| Compound | Space group | Method | Remark | Result |
|---|---|---|---|---|
| Ag2In2TeS3 | C2, monoclinic | r2SCAN+rVV10 | - | magnetic moment 0.00 μB/formula unit |
| V9W3Au6C8 | P31m | r2SCAN | - | magnetic moment per formula unit 0.00 μB |
| Zr3GeO8 | I-42m, tetragonal | r2SCAN | - | net magnetic moment per formula unit 0.00 μB |
| CoRu3GeSi3 | Pm | r2SCAN | another spin order may be lower | net moment per formula unit 0.8 μB |
| cubic Laves phase UAl2 | - | r2SCAN | - | magnetic moment per formula unit 0.00 μB |
| SnGe2Si | Pna21 | r2SCAN | - | net moment 0.00 μB per formula unit |
| Li3LaSb2 | P-3m1, trigonal | r2SCAN | - | net moment 0.00 μB/formula unit |
| Y3SiS2 | Immm, orthorhombic | r2SCAN+rVV10 | - | magnetic moment 0.00 μB/formula unit |
| PtHf2S5 | Cmcm | r2SCAN+rVV10 | - | magnetic moment 0.00 μB/formula unit |
| MgGaAlSnAs4 | I-4, tetragonal | r2SCAN+rVV10 | - | net moment per formula unit 0.00 μB |
| BiNiO3 | P-1, triclinic | r2SCAN+U+rVV10 | - | total spin moment 0.00 μB/formula unit |
| MnCr2O8 | P-3, trigonal | r2SCAN+U+rVV10 | the magnetic order is undecided | total spin moment per formula unit 3.00 μB |